First-principles data

Formula & Symmetry & Theory & Result \\
\hline
TlPa$_7$O$_{19}$ & P$\bar{6}$c2, hexagonal & r2SCAN meta-GGA & magnetic moment 0.00 μB per formula unit \\
trigonal LiTlNpI6 & P-31c, no. 163 & r²SCAN+U & total spin moment 3.00 μB/formula unit \\